Calculated properties

r2SCAN with HSE06 band edges gives the point defect Mg_Ho in monoclinic Ho2Si4CN6 [P21/c, monoclinic] (site 4e at 0.17 0.07 0.91) (remark: further charges may be stable) a ZPL of the conduction-band-to-defect transition (initial charge state 0) of 3.62 eV, a structural relaxation energy after a defect of charge 0 captures an electron of 0.77 eV, a mean phonon energy of the q → q − 1 electron-capture transition with q = 0 of 67 meV, a configuration-coordinate crossing-point barrier for electron capture by the 0 charge state of 2.61 eV, a luminescence band maximum for radiative capture of an electron by the defect with charge 0 of 2.84 eV and a full width at half maximum of the emission band at 300 K for electron capture at charge 0 of 0.58 eV.
DFT-r2SCAN predicts that monoclinic ZnZr2Si2 [C2/m, monoclinic] (remark: metallic, and in good metals electrons carry most of the heat) has a B/G of 1.58, a longitudinal sound velocity of 6.55 km/s, a shear sound velocity of 3.84 km/s, an average elastic wave velocity v_m of 4.26 km/s, a Debye temp. of 494 K and a κ_ph,min of 1.2 W m⁻¹ K⁻¹.
PET-OMAD-S (machine-learned potential) gives monoclinic BaSe3 [Pc, monoclinic] (remark: doubtful; without LO-TO splitting) a highest-frequency Γ mode without LO–TO splitting of 255 1/cm.
r2SCAN with HSE06 band edges predicts that the point defect F_O in triclinic Ag2VO6As [P-1, triclinic] (site 2i at 0.17 1.0 0.26, in the growth that favours it most) has a ΔE_f(q = +1) with the Fermi energy at the VBM of -0.64 eV, a ΔE_f(q = 0) with the Fermi energy at the VBM of 1.49 eV and a ΔE_f(q = -1) with the Fermi energy at the VBM of 3.00 eV.
r2SCAN + SOC predicts that C2H3Cl3 [P21/c] has a spin splitting of the valence band of 0.00 meV, a VB spin-splitting coefficient α of 0.00 eV Å, a conduction band spin-splitting energy of 0.00 meV and a coefficient α of the linear-in-k spin splitting in the conduction band of 0.00 eV Å.
DFT-PBEsol predicts that trigonal AlB2N3 [P3m1, trigonal] (at 2.5 GPa) has a lowest q = 0 optical phonon frequency ν_opt (minus sign if imaginary) of 234.5 1/cm, a lattice thermal conductivity (κ_xx + κ_yy + κ_zz)/3 at 300 K of 137.2 W m⁻¹ K⁻¹, a phonon thermal conductivity perpendicular to the c-axis at 300 K of 156.9 W m⁻¹ K⁻¹ and an average lattice thermal conductivity of the isotopically pure crystal at 300 K of 148.0 W m⁻¹ K⁻¹.
HSE06 + SOC predicts that SrSnP [P4/nmm] has an a-axis electrical conductivity per relaxation time σ/τ of the undoped material at 300 K of 530 ×10¹⁸ per Ω m s, an a-axis electrical conductivity per relaxation time σ/τ of the undoped material at 600 K of 530 ×10¹⁸ per Ω m s, an a-axis electrical conductivity per relaxation time σ/τ of the undoped material at 900 K of 530 ×10¹⁸ per Ω m s, a ratio of c-axis electrical conductivity to relaxation time at 300 K without doping of 71 ×10¹⁸ per Ω m s, a ratio of c-axis electrical conductivity to relaxation time at 600 K without doping of 70 ×10¹⁸ per Ω m s and a ratio of c-axis electrical conductivity to relaxation time at 900 K without doping of 69 ×10¹⁸ per Ω m s.
r2SCAN+rVV10 gives triclinic C13H15ClN2O4 [P-1, triclinic] an avg. Bader vol. (C) of 8.8 Å³, an avg. Bader vol. (H) of 6.1 Å³, an avg. Bader vol. (O) of 15.1 Å³, an avg. Bader vol. (N) of 11.9 Å³ and an avg. Bader vol. (Cl) of 29.5 Å³.
r2SCAN+rVV10 gives NpTe [Fm-3m] an avg. Bader charge (Np) of 1.40 e and an avg. Bader charge (Te) of -1.40 e.
DFT-r2SCAN predicts that monoclinic GaNi2Mg2 [C2/c, monoclinic] has a Mg-site V_zz of 1.33 ×10²¹ V/m², an asymmetry parameter η of the Mg EFG tensor of 0.77, an absolute value of eQV_zz/h at the magnesium nucleus of 6.40 MHz, a highest-frequency Mg NQR line of 1.76 MHz, a Ni-site V_zz of -3.50 ×10²¹ V/m² and an asymmetry parameter η of the Ni EFG tensor of 0.21.
DFT-r2SCAN predicts that orthorhombic ZrPbO3 [Pnma, orthorhombic] (remark: has imaginary modes) has a frequency of the most unstable phonon mode of -53 1/cm and a high-frequency edge of the phonon DOS of 771 1/cm.
DFT-r2SCAN gives monoclinic Ba2PO4Br [P21/c, monoclinic] a P-site V_zz of -1.09 ×10²¹ V/m², an asymmetry parameter η of the P EFG tensor of 0.35, a Br-site V_zz of 3.32 ×10²¹ V/m², an asymmetry parameter η of the Br EFG tensor of 0.37, an absolute value of eQV_zz/h at the bromine nucleus of 24.8 MHz and a highest-frequency Br NQR line of 12.7 MHz.
DFT-r2SCAN gives tetragonal Rh2TiZr3 [P4mm, tetragonal] a σ_abs/V for a small spherical nanoparticle in water at λ = 400–700 nm of 13 μm²/μm³ and a σ_abs/V for a small spherical nanoparticle in water at λ = 700–1350 nm of 4.2 μm²/μm³.
DFT-r2SCAN gives monoclinic Cu2Pd6Ge [C2/m, monoclinic] a σ_abs/V for a small spherical nanoparticle in water at λ = 400–700 nm of 19 μm²/μm³ and a σ_abs/V for a small spherical nanoparticle in water at λ = 700–1350 nm of 3.6 μm²/μm³.
DFT-r2SCAN predicts that tetragonal Ga3CuIr4 [I4/mmm, tetragonal] has a V/N of 13.5 A^3/atom.
DFT-HSE06 gives orthorhombic ZnMg3Na2K2P4 [Fmm2, orthorhombic] an E_f of -0.65 eV/atom.
r2SCAN+U predicts that monoclinic VRbP2O7 [P21/c, monoclinic] has a formation energy relative to the convex hull of 0.0 meV atom⁻¹ and a ρ of 3.42 g cm⁻³.
r2SCAN+D3(BJ) gives VSe2 [P63mc] (remark: doubtful) a V/N of 20.5 A^3/atom.
DFT-r2SCAN gives trigonal ZnHg2K3F9 [P-3m1, trigonal] an electron DOS effective mass of 0.44 m_e, a CB effective density of states at 300 K of 7.3e+18 cm^-3, an energy distance from the lowest conduction band to the next of 2.66 eV, an effective hole mass of 1.0 m_e, a density of states effective mass of holes of 6.8 m_e and an effective density of states in the valence band at 300 K of 4.5e+20 cm^-3.
r2SCAN+rVV10 gives the NiAl(110)/β-W(110) interface an ideal work of separation of 4.64 J/m^2, a shortest nearest-neighbour distance across the interface of 2.52 angstrom and a Φ(NiAl) − Φ(W) of 0.81 eV.
DFT-r2SCAN gives orthorhombic Zn3ScLa [Cmcm, orthorhombic] a V/N of 21.1 A^3/atom.
r2SCAN+rVV10 with HSE06 band edges gives Ge2Sb2Te5(0001) on a RbLuSe2(0001) substrate a valence band lineup (Ge2Sb2Te5 measured from RbLuSe2) of -0.38 eV and a conduction band lineup (Ge2Sb2Te5 measured from RbLuSe2) of -2.70 eV.
MS-B86bl gives the rhombohedral SmNa3Br6 (11-20) surface [R-3, rhombohedral] (3.7 Å film) a highest spin magnetic moment among all atomic sites of 5.097 μ_B.
r2SCAN+rVV10 with HSE06 band edges gives the point defect V_In in orthorhombic In4Se3 [Pnnm, orthorhombic] (site 4g at 0.1 0.43 0, in the growth that favours it most) a defect formation energy E^f for a mid-gap Fermi level of 0.49 eV.
DFT-r2SCAN predicts that the point defect S_i in triclinic Pt13B2 [P-1, triclinic] has a relaxation volume of one S interstitial of 17.2 Å³ and a total magnetic moment of the cell with one extra S atom relative to the pristine cell of 0.00 μ_B.
DFT-r2SCAN gives phi-In2Ag a bare plasma frequency ω_pl of 8.11 eV, an rms electron group velocity at E_F of 12.4 ×10⁵ m/s, a ρλ of 9.86 ×10⁻¹⁶ Ω m², an ω_p,min of 7.91 eV, a largest intraband plasma frequency of 8.22 eV and a best-axis ρλ of 9.73 ×10⁻¹⁶ Ω m².
DFT-r2SCAN predicts that rhombohedral ZnMg3Sr2 [R-3m, rhombohedral] has a ρ × λ (worst axis) of 14.8 ×10⁻¹⁶ Ω m².
DFT-r2SCAN predicts that orthorhombic MgEuH4 [Cmc21, orthorhombic] has an average on-site harmonic force constant for europium of 95 N/m, an average on-site harmonic force constant for magnesium of 126 N/m and an average on-site harmonic force constant for hydrogen of 55 N/m.
PET-OMat-S (machine-learned potential) predicts that TiMoC2 [R-3m] has a V/N of 10.2 A^3/atom.
r2SCAN+U gives Mg2MnSnO6 [R3] a fully spin-polarised energy range at the top of the valence band of 0.11 eV and an energy of the other spin channel's band edge above the conduction band minimum of 0.90 eV.
r2SCAN+U and PBEsol+U predicts that trigonal FeYSbO6 [P312, trigonal] has a vibrational frequency with the highest IR intensity of 470 1/cm, an integrated molar absorption coefficient of the strongest IR band of 3075 km/mol, a combined IR intensity of all vibrational modes of 7734 km/mol and a max. polar LO freq. of 667 1/cm.
PET-OMat-S (machine-learned potential) gives the point defect As_Te (site 2 of 3) in monoclinic Pb2SeTe [Pm, monoclinic] (1 in 6) an energy of substitution of 1.11 eV.